- NiAl(110)/cubic GeTe(100) interface: r2SCAN+rVV10 (remark: this method failed a lab check: work of separation) W_sep 1.33 J m-2
- Pm-3m PrB6(111) on Fm-3m TiN(100): r2SCAN+rVV10 W_sep 1.16 J m-2, minimum distance across the interface d_min 1.60 Å, CPD 1.21 eV
- Mo(110) on Si2N2O(010) (sinoite structure): r2SCAN+rVV10 (remark: this method failed its lab check) W_sep 2.79 J m-2, adhesion work (no more than twice the surface energy of the metal) 2.79 J m-2, contact angle (CA) 100 °
- tetragonal YSi₂(101)/ZnO(112̄0) interface: r2SCAN+rVV10 (remark: this method failed a lab check: work of separation) W_sep 1.84 J m-2